Computed values

crystal & space group & case & theory & Seebeck coefficient at 600 K and a carrier concentration of 1e+18 cm⁻³ [μV K⁻¹] & Seebeck coefficient at 600 K and a carrier concentration of 1e+19 cm⁻³ [μV K⁻¹] & Seebeck coefficient at 600 K and a carrier concentration of 1e+20 cm⁻³ [μV K⁻¹] \\
\hline
NiAs-type MgTe & P63/mmc & electrons & HSE06 + spin-orbit coupling & -480 & -285 & -114 \\